Within PBE+D3(BJ), orthorhombic CdBrCl [#25] is found to have a volume of the unit cell (3 atoms) of 92.81 Å³.
Within AM05, rock-salt PbSe [Fm-3m] is found to have a volume of the unit cell (8 atoms) of 229.4 Å³.
Within PET-OMat-S (machine-learned potential), ErAl2 [P6/mmm] is found to have a volume of the unit cell (3 atoms) of 61.18 Å³ and a volume per atom of 20.39 Å³.
monoclinic Cu2Ge3O8 [#12] was studied in PBEsol (remark: not the ground state), where its volume of the unit cell equals 269.4 Å³ and its number of formula units Z equals 2.